First-principles data

RhSrBaH$_5$ [P4/nmm] was studied in r2SCAN meta-GGA, where its total moment μ$_{tot}$ equals 0.00 μB per formula unit.

GdO$_2$H [R$\bar{3}$m] was studied in DFT (PBE), where its net magnetic moment equals 0.00 μB per formula unit.

Mg$_2$Y Laves phase was studied in r2SCAN meta-GGA, where its total magnetic moment equals 0.00 μB per formula unit.

ZrMnLi$_2$F$_8$ [I$\bar{4}$] was studied in r2SCAN meta-GGA (remark: another spin order may be lower), where its total moment μ$_{tot}$ equals 5.00 μB per formula unit.

Pb3Bi4O9 [R3] was studied in HSE06 hybrid DFT, where its net moment equals 0.00 μB/formula unit.

Within r²SCAN+rVV10, BiAl2SbO6 [P63] is found to have a magnetic moment of 0.00 μB/formula unit.

ThCr2Si2-type Ir$_2$YSi$_2$ was studied in r2SCAN meta-GGA, where its magnetic moment per formula unit equals 0.00 μB.

Sn$_3$Pt$_4$Tb$_6$ [I4/mcm] was studied in r2SCAN meta-GGA (remark: 4f moments left out), where its magnetic moment equals 1.05 μB per formula unit.

PtSn3SiO4 [R3m] was studied in r²SCAN+rVV10, where its total spin moment equals 0.00 μB/formula unit.

Within r2SCAN meta-GGA, CrAgRb$_2$Cl$_6$ [Fm$\bar{3}$m] is found to have a total moment μ$_{tot}$ of 0.00 μB per formula unit.

Within r2SCAN meta-GGA, cobalt digermanide (CoGe$_2$) [Fm$\bar{3}$m] is found to have a magnetic moment per formula unit of 0.00 μB.

CoAu5 [C2/m] was studied in DFT-LDA (remark: another spin order may be lower), where its magnetic moment equals 1.77 μB/formula unit.

Cu$_2$BaO$_2$ [I4$_1$/amd] was studied in r²SCAN+rVV10, where its total spin moment equals 0.00 μB/formula unit.

Mn2SSe [P-6m2] was studied in HSE03, where its net magnetic moment equals 0.00 μB/formula unit.

Within r2SCAN meta-GGA, Cu$_4$NaS$_4$ [P$\bar{3}$m1] is found to have a total magnetization per formula unit of 0.00 Bohr magnetons.

Within r2SCAN meta-GGA, Al$_4$GeO$_8$ [P2$_1$/c] is found to have a magnetic moment per formula unit of 0.00 μB.